Computed values

r2SCAN+DMFT at 600 K, paramagnetic run on CoCr2O4 spinel, double counting: following, kelvin: 600 finished: paramagnet's largest lasting local moment along one axis by DMFT = 2.90 μB, largest instantaneous local moment along one axis by DMFT = 3.04 μB